DFT results

| Compound | Space group | System | Functional | Strain energy [meV/atom] | Average in-plane stress (tensile positive) [GPa] |
|---|---|---|---|---|---|
| Ta4CN | P31m | +0.5% biaxial strain in the (0001) plane | SevenNet-0 (machine-learned potential) | 0.676 | 1.579 |